monoclinic HgZn2Te3 in Cc, Fe dopant on a Zn site, site 4a at 0.0 0.42 0.0 / r²SCAN+rVV10 with HSE06 band edges (remark: further charges may be stable) / unpaired electrons (charge +1): 5 / unpaired electrons (charge 0): 4 / unpaired electrons (charge -1): 3
Cu2Zn0.5Mg0.5SiSe4 in Pmn21, random mixed crystal / r2SCAN / volume: 21.6 Å³/atom
ZrSi3C4 in Amm2 / r2SCAN / volume: 11.8 Å³/atom
SrO2 in I4/mmm / HSE06 / calculated band gap: 4.67 eV
orthorhombic Ca2PtO4 in Pbam, (100)-oriented surface, 14.3 Å film / HSE06 / calculated band gap: 1.61 eV
matlockite-type BaClF in P4/nmm, holes / r²SCAN + spin-orbit coupling / Seebeck coefficient at 600 K (doping 1e+18 per cm³): 773 μV/K / Seebeck coefficient at 600 K (doping 1e+19 per cm³): 575 μV/K / Seebeck coefficient at 600 K (doping 1e+20 per cm³): 379 μV/K / Seebeck coefficient at 600 K (doping 1e+21 per cm³): 201 μV/K
tetragonal Ir2CoNi in I-4m2 / BEEF-vdW / calculated band gap: 0.00 eV
Lu2O3(100)/AgYTe2(001) junction / r²SCAN+rVV10 with HSE06 band edges / valence offset (film less substrate): -3.40 eV / conduction offset (film less substrate): 0.883 eV
CdGeAsP in I212121 / r2SCAN / percent change of axes for 1 percent of volume (a): 0.33 / percent change of axes for 1 percent of volume (b): 0.30 / percent change of axes for 1 percent of volume (c): 0.37
rhombohedral Ba7Fe(BO3)6 in R-3 / r²SCAN+U / states at the Fermi level: 0.38 per eV per atom
monoclinic AgScS2 in C2/m / r2SCAN / electron mass (at 23° from the normal to the ab plane): 0.53 m_e / electron mass (along b): 0.76 m_e / electron mass (along [10−1]): 1.0 m_e
rhombohedral silver indium diselenide in R-3m / r²SCAN + spin-orbit coupling (remark: The undoped crystal's own electrons and holes change the coefficient by 10 μV/K or more up to 10²¹ per cm³ at 300 K, up to 10²¹ at 600 K and up to 10²¹ at 900 K, and the second set's often at heavier doping and lower temperature too. Those values hang on the overlap, and on giving electrons and holes the same relaxation time. r2SCAN can close a real gap. HSE06 gives these bands a gap of 0.15 eV) / undoped Seebeck coefficient (a, 300 K): 20 μV/K / undoped Seebeck coefficient (a, 600 K): 22 μV/K / undoped Seebeck coefficient (a, 900 K): 19 μV/K / undoped Seebeck coefficient (c, 300 K): 51 μV/K / undoped Seebeck coefficient (c, 600 K): 63 μV/K / undoped Seebeck coefficient (c, 900 K): 62 μV/K